Simulation summary

compound	space group	theory	result
O1 S5 Ti4	C2, monoclinic	r2SCAN meta-GGA	conventional cell volume (20 atoms) 330.6 Å³
MnFe	C2/m	GGA-PBEsol	unit cell volume (Z = 4) 80.23 Å³
B2 N3 Ni2 Y3	I4/mmm, tetragonal	r2SCAN meta-GGA	volume of the unit cell (Z = 2) 240.4 Å³
Cd1 Fe1 Mg14 O32 Si8	P1̄, triclinic	r2SCAN+U	conventional cell volume 589.7 Å³; number of formula units Z 1
Mo1 S4 Ta1	P6̄m2, hexagonal	DFT-LDA	volume of the unit cell 104.9 Å³; number of atoms in the cell 6
Bi1 La1 Li2 Se4	P2/m, monoclinic	r2SCAN meta-GGA	cell volume 200.6 Å³; number of formula units Z 1
P3 Ti5	Pnma, orthorhombic	r2SCAN meta-GGA	unit cell volume (Z = 4) 469.1 Å³
V3PdCu3In	P4mm	DFT-LDA	volume of the conventional unit cell 105.7 Å³; number of formula units Z 1; volume per atom 13.21 Å³